orthorhombic SrGa2S4 in Fddd
functional: DFT-HSE06
computed band gap: 3.99 eV
observed: band gap = 4.4 eV (orthorhombic)

orthorhombic Mn3FeP2 in Pmc2_1
functional: DFT-r2SCAN
electronic DOS at the Fermi energy: 0.40 per eV per atom